{"compound": "Tl2SeO3", "space_group": "Cc, no. 9", "method": "r2SCAN", "electron mass in the lightest direction [mₑ]": 0.74, "electron mass in the heaviest direction [mₑ]": 1.78, "density-of-states mass of the electrons [mₑ]": 2.20, "electrons' distance to the next band at their edge [eV]": 0.63, "electrons' least distance to the next band, among the states near their edge [eV]": 0.30, "hole mass in the lightest direction [mₑ]": 1.28}
{"compound": "Ir2Hf3Si3", "space_group": "Cmcm, no. 63", "method": "a learned potential, quasi-harmonic to first order, on a structure that the potential relaxed and DFT didn't", "mean linear thermal expansion at 300 K by a learned potential [10⁻⁶/K]": 7.1, "mean linear thermal expansion from 300 to 1000 K by a learned potential [10⁻⁶/K]": 7.6, "mean Grüneisen parameter at 300 K by a learned potential": 1.87, "thermal pressure coefficient at 300 K by a learned potential [MPa/K]": 4.32, "thermal expansion along a at 300 K by a learned potential [10⁻⁶/K]": 10.3, "thermal expansion along b at 300 K by a learned potential [10⁻⁶/K]": 2.2}
{"compound": "B2PSb", "space_group": "P-4m2, no. 115", "system": "under 8 GPa pressure", "method": "PBEsol", "lattice constant a [Å]": 3.370, "lattice constant c [Å]": 4.834, "density [g/cm³]": 5.275, "mean distance to the nearest neighbour [Å]": 2.027, "shortest distance from Sb to its first shell of neighbours [Å]": 2.182, "longest distance from Sb to its first shell of neighbours [Å]": 2.182}
{"compound": "NiMo2O6", "space_group": "Pbcn", "method": "HSE06", "calculated band gap [eV]": 1.33}
{"compound": "ZnH2C4O6", "space_group": "C2, no. 5", "method": "r2SCAN", "density [g/cm³]": 2.42, "energy above competing phases [meV/atom]": 134, "cohesive energy [eV/atom]": 5.15}
{"compound": "Ag4Bi", "space_group": "Ccce", "system": "at 0.5 GPa", "method": "PW91", "density of states within about 0.2 eV of the Fermi level [states/eV per atom]": 0.317}
{"compound": "ReCoF6", "space_group": "R-3, no. 148", "method": "r²SCAN+U", "density [g/cm³]": 5.75}
{"compound": "Mo", "space_group": "Im-3m", "system": "+3% uniaxial strain along [111], other dimensions held", "method": "PBE", "resistivity times mean free path, ρλ (in the basal plane) [10⁻¹⁶ Ω m²]": 6.139, "resistivity times mean free path, ρλ (along c) [10⁻¹⁶ Ω m²]": 6.048}
{"compound": "ThSeS", "space_group": "Pnma, no. 62", "method": "r2SCAN", "least direct gap in r2SCAN, from whose bands the model starts [eV]": 0.82}
{"compound": "GaBeNi3Sc", "space_group": "R3m, no. 160", "method": "r2SCAN", "density [g/cm³]": 6.88, "energy above competing phases [meV/atom]": 44, "cohesive energy [eV/atom]": 4.60, "states at Fermi level [per eV per atom]": 0.35}
{"compound": "ZrBaGe3O9", "space_group": "P-6c2, no. 188", "method": "r2SCAN", "electronic permittivity": 3.11, "lowest optical vibration at Γ [cm⁻¹]": 55, "highest vibration at Γ, with the longitudinal shift [cm⁻¹]": 922, "mean frequency of the polar vibrations [cm⁻¹]": 110}
{"compound": "NbTaCu6Se8", "space_group": "F-43m, no. 216", "method": "r2SCAN", "net magnetic moment [μB per atom]": 0.00}
{"compound": "Mo2TaNb", "space_group": "Cmmm, no. 65", "method": "r2SCAN", "bulk modulus [GPa]": 229}
{"compound": "ZrCdO3", "space_group": "R-3, no. 148", "method": "r²SCAN+rVV10", "density-of-states mass of the electrons [mₑ]": 0.56, "electron mass in the lightest direction [mₑ]": 0.41, "electron mass in the heaviest direction [mₑ]": 0.69, "electrons' distance to the next band at their edge [eV]": 1.79, "density-of-states mass of the holes [mₑ]": 10.44, "hole mass in the lightest direction [mₑ]": 1.83}
{"compound": "Tc4AcSi2", "space_group": "Cmmm, no. 65", "method": "PBE", "density [g/cm³]": 8.93, "energy above competing phases [meV/atom]": -120, "cohesive energy [eV/atom]": 6.21, "states at Fermi level [per eV per atom]": 0.82}
{"compound": "elpasolite LaLiCs2Cl6", "method": "PBEsol", "calculated band gap [eV]": 4.50}